Computed values

DFT (PBEsol) predicts that orthorhombic Ca2ZnPAs (space group #36) has a volume of the unit cell (Z = 4) of 443.8 Å³.

r2SCAN+U gives HfTi3O8 (space group P-4m2) a volume of the unit cell (12 atoms) of 145.2 Å³ and a volume per atom of 12.10 Å³.

r2SCAN meta-GGA gives tetragonal Cd4Te2SeS (space group #121) a volume of the unit cell (16 atoms) of 495.2 Å³ and a volume per atom of 30.95 Å³.

r2SCAN meta-GGA gives monoclinic LiSc2OsO6 (space group #14) a volume of the unit cell of 211.1 Å³ and a number of formula units Z of 2.

HSE06 hybrid DFT gives trigonal Mg4ZnHgAs4 (space group #156) a volume of the unit cell of 208.7 Å³ and a number of formula units Z of 1.

SevenNet-l3i5 (machine-learned potential) gives cubic HfZnNiAl (space group #216) a volume of the unit cell (Z = 4) of 240.7 Å³.

DFT-LDA gives cubic HfIrSn (space group #216) a volume of the unit cell of 243.7 Å³ and a number of formula units Z of 4.

DFT (PBE) gives hexagonal Sr3CrN3 (space group #176) a volume of the unit cell of 278.6 Å³, a number of atoms in the cell of 14 and a volume per atom of 19.90 Å³.

r2SCAN meta-GGA predicts that cubic HfNiPtAl (space group #216) has a volume of the unit cell of 244.0 Å³, a number of formula units Z of 4 and a volume per atom of 15.25 Å³.

PBE+D3(BJ) predicts that trigonal SrZn2Sb2 (space group #164) has a volume of the unit cell (5 atoms) of 134.0 Å³.

PBE+D3 predicts that cubic Cs2AuInBr6 (space group #225) has a volume of the unit cell of 1379 Å³ and a number of formula units Z of 4.

PBE+D3 gives hexagonal AlBNP (space group #187) a volume of the unit cell of 58.58 Å³ and a number of formula units Z of 1.

DFT (PBEsol) gives cubic PdGe (space group #198) a volume of the unit cell of 123.1 Å³ and a number of formula units Z of 4.

DFT (PBEsol) gives TaV8Mo (space group C2/m) a volume of the unit cell of 273.5 Å³ and a number of formula units Z of 2.

r2SCAN meta-GGA gives tetragonal Mn2Rh9Ir (space group #123) a volume of the unit cell (Z = 1) of 165.1 Å³ and a volume per atom of 13.76 Å³.

r2SCANh gives Ta4AlC3 MAX phase a volume of the unit cell (Z = 2) of 202.2 Å³.

r2SCAN+rVV10 predicts that orthorhombic Li2TlCa4InO8 (space group #65) has a volume of the unit cell of 404.5 Å³, a number of formula units Z of 2 and a volume per atom of 12.64 Å³.

HSE06 hybrid DFT predicts that tetragonal KLiUF8 (space group #82) has a volume of the unit cell (Z = 2) of 345.6 Å³.

SevenNet-l3i5 (machine-learned potential) gives monoclinic Co3RuNi4Si4 (space group #8) (remark: doubtful: it relaxed to a cell whose proportions differ from the given one's by over 8%) a volume of the unit cell of 549.3 Å³ and a number of formula units Z of 4.

DFT-LDA predicts that orthorhombic Hg4ZnTe5 (space group #44) has a volume of the unit cell of 643.9 Å³ and a number of atoms in the cell of 20.

r2SCAN+D4 gives orthorhombic KIn(TeO3)2 (space group #62) a volume of the unit cell (Z = 4) of 635.2 Å³.

DFT (PBEsol) gives ZnSe (space group Fm-3m) a volume of the unit cell of 147.0 Å³ and a number of atoms in the cell of 8.

PET-OMat-S (machine-learned potential) gives Pd3Sn (space group R-3m) a volume of the unit cell (hexagonal axes, Z = 3) of 197.7 Å³.

DFT-LDA gives monoclinic Ir2Sn4GeSi (space group #4) a volume of the unit cell of 317.4 Å³ and a number of formula units Z of 2.

MACE-MPA-0 (machine-learned potential) predicts that tetragonal BaAl2ZrO6 (space group #123) has a volume of the unit cell (10 atoms) of 108.8 Å³.

MS-PBEl gives tetragonal Ti2RhNi (space group #123) a volume of the unit cell of 56.46 Å³ and a number of atoms in the cell of 4.

r2SCAN+rVV10 gives orthorhombic K2CuCl3 (space group #62) a volume of the unit cell of 598.6 Å³, a number of atoms in the cell of 24 and a volume per atom of 24.94 Å³.

DFT (PBEsol) gives monoclinic BaSrGa2As2 (space group #6) a volume of the unit cell of 160.0 Å³, a number of atoms in the cell of 6 and a volume per atom of 26.67 Å³.

MACE-MPA-0 (machine-learned potential) gives tetragonal Pb2ScBiO6 (space group #123) a volume of the unit cell of 149.2 Å³ and a number of formula units Z of 1.

PET-OMat-S (machine-learned potential) predicts that orthorhombic Ti2CoNiSi2 (space group #31) has a volume of the unit cell (12 atoms) of 157.3 Å³.

vdW-DF3-opt2 gives Mg3CdTe3S (space group R3m) a volume of the unit cell (hexagonal axes, 24 atoms) of 746.0 Å³.

MACE-MPA-0+D3(BJ) (machine-learned potential) predicts that ilmenite NaNbO3 has a volume of the unit cell (hexagonal axes, Z = 6) of 390.2 Å³.